Simulation summary

Task: estimate the DFT-r2SCAN result for monoclinic Sc3SeS3 (Cm).
Answer: root-mean-square Fermi velocity 3.06 10⁵ m/s, plasma frequency along a 2.13 eV, plasma frequency along b 2.82 eV and plasma frequency along c 0.93 eV

Task: estimate the DFT-r2SCAN result for trigonal Ir2In3 (P-3m1).
Answer: root-mean-square Fermi velocity 5.87 10⁵ m/s, plasma frequency along a 5.90 eV, plasma frequency along b 5.90 eV and plasma frequency along c 4.14 eV